GGA-PBEsol predicts that CmS2 [P21/m] (under uniaxial strain of +0.8% in the [001] direction) has a maximum first-shell bond distance around curium of 2.906 Å and an average strain perpendicular to the loading direction of -0.153 %.